## C14H9Cl3N2 (P-1)
r2SCAN+rVV10 shifted to the HSE06 gap results
index of refraction at 589 nm along a principal axis tilted 18° from b: 1.73
refractive index at 589 nm in a direction 41° from the a axis: 1.91
refractive index at 25° from [001] at a wavelength of 589 nm: 2.04

## rutile GeO2, Ag hopping between interstitial positions, q=+2, unpaired electrons: 1
r²SCAN results
remark: this method missed its lab check
energy barrier to migration along [0 0 1]: 0.31 eV

## NbRh (Pmma), neutral Nb vacancy, site 2e at 0.25 0 0.05, Nb-rich
r²SCAN results
formation energy without structural relaxation: 2.78 eV
ΔM_tot: 0.0 μ_B

## In2RhRu (Fm-3m)
r²SCAN results
DOS at the Fermi level: 0.31 per eV per atom

## Cr2TiO8 (C2/c)
r2SCAN+rVV10 results
mean atoms-in-molecules (AIM) basin volume for Cr: 7.1 Å^3
mean atoms-in-molecules (AIM) basin volume for Ti: 7.2 Å^3
mean atoms-in-molecules (AIM) basin volume for O: 16.1 Å^3

## TiLi5P3 (C2/c)
r2SCAN shifted to the HSE06 gap results
theoretical absorption threshold measured from the band-gap energy: 0.27 eV
photon energy at which the direct absorption coefficient reaches 10 μm⁻¹: 1.97 eV
α_dir(589 nm): 15 per μm
theoretical maximum power conversion efficiency of a 0.5 μm thick solar cell from direct absorption: 24.3 %

## Ga3InS2Te4 (P1)
TASK results
theoretical bandgap: 2.4 eV

## ScPtTmO5 (P-1)
r²SCAN results
remark: 4f moments left out
net magnetization: 0.0 μB/atom

## FeMn4V3 (P4/mmm)
r²SCAN results
spontaneous magnetization: 0.76 T
electron spin polarisation at εF: -34 %

## CdPdF6 (R-3), interstitial Cd
r2SCAN with HSE06 band edges results
remark: further charges may be stable
(+1/+2) level relative to the valence band maximum: 2.42 eV
(+1/+2) level's depth below the conduction band minimum: 1.67 eV
(0/+1) level relative to the valence band maximum: 3.73 eV
(0/+1) level's depth below the conduction band minimum: 0.35 eV

## Ta2WTe2Se4 (P3m1)
r2SCAN+rVV10 results
fractional change in magnetic moment per fractional change in volume: 0.80
modulus of hydrostatic compression: 32.7 GPa

## La2CoAgC (P4/mmm)
r²SCAN results
remark: The state that began with all its spins parallel has lost its moments, and lies 47 meV per spin above this order in r2SCAN, which is far less than parallel spins do in the model. So its spins don't follow the model, and none of these values can be relied on
T_MFA: 498 K
paramagnetic Curie–Weiss temperature: -401 K
spin wave (SW) bandwidth WSW: 339 meV